We ran r²SCAN+U on Fe$_{2}$CsF$_{6}$ (space group Pnma, no. 62) and found that its rms displacement at 298 K (Cs, a) is 0.151 Å, its rms displacement at 298 K (Cs, b) is 0.170 Å, its rms displacement at 298 K (Cs, c) is 0.152 Å, its rms displacement at 298 K (Fe, a) is 0.096 Å, its rms displacement at 298 K (Fe, b) is 0.087 Å and its rms displacement at 298 K (Fe, c) is 0.092 Å.